compound  symmetry  method  result
YSc3Pt4Ag4  Cm  DFT (r2SCAN)  unit cell volume (24 atoms) 446.2 Å³
TaP  P-6m2  SCAN  unit cell volume (2 atoms) 31.08 Å³